PBEsol with spin–orbit coupling gives platinum digermanide in Pnnm an rms Fermi velocity √⟨v_F²⟩ of 0.57 ×10⁶ m/s, an electron–phonon coupling-weighted log-average phonon energy ħω_log of 13 meV, a coupling-weighted RMS phonon energy of 17 meV, an EPC constant λ × second moment of the phonon energy ⟨ω²⟩ of 110 meV², a median phonon energy weighted by α²F(ω)/ω of 13 meV and a maximum phonon energy of 31 meV.
r2SCAN+rVV10 predicts that BaLaPdS3 in Cmcm has an imaginary part of the interband dielectric function at 0.5 eV of 20, an imaginary part of the interband dielectric function at 0.75 eV of 3.1, an imaginary part of the interband dielectric function at 1 eV of 0.44, an imaginary part of the interband dielectric function at 1.25 eV of 1.7, an imaginary part of the interband dielectric function at 1.5 eV of 2.0 and an imaginary part of the interband dielectric function at 2 eV of 1.5.
G0W0 with the Bethe-Salpeter equation (from r2SCAN) predicts that rocksalt calcium telluride has a G0W0-BSE energy of the first direct exciton of 4.18 eV and a binding energy of the lowest-lying singlet exciton with one-shot GW energies of 0.202 eV.
GGA-PBEsol predicts that CsYIn2BrCl5 in P1 has a ⟨ε∞⟩ of 3.530 and a n∞ (orientational average) of 1.879.